GeSb4Se7 (space group P-3m1) by r²SCAN+rVV10 => hull distance 25 meV atom⁻¹, cohesive energy 3.10 eV/atom, ρ 5.85 g/cm³, formation energy with SOC -0.248 eV/atom
C9H10NO12Tb (space group P-1) by r²SCAN+rVV10 (remark: 4f levels left out) => hull distance 101 meV atom⁻¹, ρ 2.49 g/cm³
ReCO4N3H6 (space group P-1) by r²SCAN+rVV10 => hull distance 21 meV atom⁻¹, cohesive energy 4.56 eV/atom, ρ 3.47 g/cm³, formation energy with SOC -0.851 eV/atom
KNaCuCl3 (space group Cmcm) by DFT-r2SCAN => hull distance 17 meV atom⁻¹, cohesive energy 3.25 eV/atom, ρ 2.73 g/cm³
K6TcF12 (space group P-1) by DFT-r2SCAN => hull distance 77 meV atom⁻¹, cohesive energy 3.77 eV/atom, ρ 2.62 g/cm³
CsCaZrF7 (space group Cmcm) by DFT-r2SCAN => hull distance 0.0 meV atom⁻¹, cohesive energy 5.43 eV/atom, ρ 3.89 g/cm³
SrBiSe3 (space group C2/m) by r²SCAN+rVV10 => hull distance 142 meV atom⁻¹, cohesive energy 3.57 eV/atom, ρ 5.53 g/cm³, formation energy with SOC -1.000 eV/atom
Tl3Ac2UTe6 (space group C2/m) by r²SCAN+rVV10 => hull distance 21 meV atom⁻¹, cohesive energy 4.14 eV/atom, ρ 7.45 g/cm³, formation energy with SOC -1.111 eV/atom